{"compound": "Zn0.889Mg0.111Se", "space_group": "F-43m", "system": "disordered solid solution", "method": "r2SCAN+rVV10", "mean nearest-neighbor Mg–Se bond distance [Å]": 2.54, "mean nearest-neighbor Zn–Se bond distance [Å]": 2.45}
{"compound": "BeS0.077Te0.923", "space_group": "F-43m", "system": "disordered solid solution", "method": "r²SCAN", "mean nearest-neighbor Be–Te bond distance [Å]": 2.45, "mean nearest-neighbor Be–S bond distance [Å]": 2.20}
{"compound": "Gd2Ti0.75Sn1.25O7", "space_group": "Fd-3m", "system": "disordered solid solution", "method": "r²SCAN", "mean nearest-neighbor Ti–O bond distance [Å]": 1.97, "mean nearest-neighbor Sn–O bond distance [Å]": 2.05}
{"compound": "Ta0.25Nb0.75Al3", "space_group": "I4/mmm", "system": "disordered solid solution", "method": "r²SCAN", "mean nearest-neighbor Nb–Al bond distance [Å]": 2.82, "mean nearest-neighbor Ta–Al bond distance [Å]": 2.82}